Computed values

[DFT (r2SCAN)] tetragonal TaFe2Pt [I-4m2]: mean net atomic charge of Ta from Bader analysis = 1.28 e, mean net atomic charge of Fe from Bader analysis = 0.10 e, mean net atomic charge of Pt from Bader analysis = -1.48 e